DFT results

BaSn3Sr5 in Imm2, orthorhombic by DFT-PBE → mass per unit volume 3.87 g cm⁻³, energy above the lowest-energy combination of other phases 49 meV atom⁻¹, cohesive energy (E_coh) 2.75 eV/atom
rhodium vanadate (RhVO4) in I41md, tetragonal by DFT-r2SCAN → mass per unit volume 5.96 g cm⁻³, energy above the lowest-energy combination of other phases 18 meV atom⁻¹, cohesive energy (E_coh) 5.41 eV/atom
monoclinic potassium chlorate by DFT-r2SCAN → mass per unit volume 2.39 g cm⁻³, energy above the lowest-energy combination of other phases 105 meV atom⁻¹, cohesive energy (E_coh) 2.94 eV/atom [measured: density 2320 kg/m³ (298 K)]
Sr2SbI in P63/mmc by r2SCAN+rVV10 → mass per unit volume 4.46 g cm⁻³, cohesive energy (E_coh) 3.52 eV/atom
cubic perovskite barium ruthenate by DFT-r2SCAN → mass per unit volume 7.35 g cm⁻³, energy above the lowest-energy combination of other phases 28 meV atom⁻¹, cohesive energy (E_coh) 5.39 eV/atom
NbRu3Y2 in P4/mmm, tetragonal by DFT-r2SCAN → mass per unit volume 8.72 g cm⁻³, energy above the lowest-energy combination of other phases 1 meV atom⁻¹, cohesive energy (E_coh) 5.95 eV/atom, Fermi-level density of states 0.29 per eV per atom
Li2C12IBr in P1 by r2SCAN+rVV10 → mass per unit volume 2.79 g cm⁻³, cohesive energy (E_coh) 6.53 eV/atom, Fermi-level density of states 0.004 per eV per atom
LuNiP in Pnma, orthorhombic by DFT-r2SCAN → mass per unit volume 9.75 g cm⁻³, energy above the lowest-energy combination of other phases 84 meV atom⁻¹, cohesive energy (E_coh) 5.33 eV/atom, Fermi-level density of states 0.08 per eV per atom
CuF4Mn in C2/m, monoclinic by DFT-PBE → mass per unit volume 4.23 g cm⁻³, energy above the lowest-energy combination of other phases 43 meV atom⁻¹, cohesive energy (E_coh) 3.98 eV/atom, Fermi-level density of states 0.28 per eV per atom
Hf2InN3 in R-3m, rhombohedral by r2SCAN+rVV10 → mass per unit volume 10.12 g cm⁻³, energy above the lowest-energy combination of other phases 43 meV atom⁻¹, cohesive energy (E_coh) 6.56 eV/atom, Fermi-level density of states 0.04 per eV per atom
BPd3 in Pnma, orthorhombic by DFT-PBE → mass per unit volume 10.56 g cm⁻³, energy above the lowest-energy combination of other phases -13 meV atom⁻¹, cohesive energy (E_coh) 4.61 eV/atom, Fermi-level density of states 0.38 per eV per atom [measured: density 10.925 g/cm³ (X-ray)]
RbTlS in P21/m by DFT-PBE → mass per unit volume 4.90 g cm⁻³, energy above the lowest-energy combination of other phases -43 meV atom⁻¹, cohesive energy (E_coh) 2.68 eV/atom
AcCuLaO4 in I4mm, tetragonal by r2SCAN+rVV10 → mass per unit volume 8.44 g cm⁻³, energy above the lowest-energy combination of other phases 12 meV atom⁻¹, cohesive energy (E_coh) 6.27 eV/atom
antifluorite sodium oxide by DFT-r2SCAN → mass per unit volume 2.48 g cm⁻³, cohesive energy (E_coh) 3.02 eV/atom [measured: density 2.39 g/cm³ (fluorite, X-ray), cohesive energy 210.3 kcal/mol]
B6CeTa2 in Immm, orthorhombic by DFT-PBE → mass per unit volume 9.41 g cm⁻³, energy above the lowest-energy combination of other phases 122 meV atom⁻¹, cohesive energy (E_coh) 7.05 eV/atom, Fermi-level density of states 0.64 per eV per atom
Co2Mn3Si3 in P63/mcm, hexagonal by r2SCAN+rVV10 → mass per unit volume 6.47 g cm⁻³, energy above the lowest-energy combination of other phases 56 meV atom⁻¹, cohesive energy (E_coh) 4.75 eV/atom, Fermi-level density of states 0.36 per eV per atom
Sr3Co2O6 in Immm by DFT-r2SCAN → mass per unit volume 5.35 g cm⁻³, energy above the lowest-energy combination of other phases 30 meV atom⁻¹, cohesive energy (E_coh) 5.16 eV/atom
Fe3Pd in P63/mmc by DFT-r2SCAN → mass per unit volume 8.67 g cm⁻³, cohesive energy (E_coh) 4.46 eV/atom, Fermi-level density of states 0.81 per eV per atom
Ti4H3 in I41/amd by DFT-r2SCAN → mass per unit volume 4.17 g cm⁻³, cohesive energy (E_coh) 4.00 eV/atom, Fermi-level density of states 0.70 per eV per atom
BaPtS in P63/mmc, hexagonal by DFT-r2SCAN → mass per unit volume 8.50 g cm⁻³, cohesive energy (E_coh) 4.86 eV/atom, Fermi-level density of states 0.09 per eV per atom
O2RbY in R-3m, rhombohedral by r2SCAN+rVV10 → mass per unit volume 5.08 g cm⁻³, energy above the lowest-energy combination of other phases -133 meV atom⁻¹, cohesive energy (E_coh) 5.74 eV/atom
Li2Fe5S8 in C2/m by DFT-r2SCAN → mass per unit volume 3.55 g cm⁻³, energy above the lowest-energy combination of other phases 103 meV atom⁻¹, cohesive energy (E_coh) 3.99 eV/atom, Fermi-level density of states 0.20 per eV per atom
InMgMnS4 in Imma, orthorhombic by DFT-r2SCAN → mass per unit volume 3.64 g cm⁻³, energy above the lowest-energy combination of other phases 52 meV atom⁻¹, cohesive energy (E_coh) 3.78 eV/atom, Fermi-level density of states 0.17 per eV per atom
YCoH6 in R-3m by DFT-r2SCAN → mass per unit volume 4.35 g cm⁻³, cohesive energy (E_coh) 3.26 eV/atom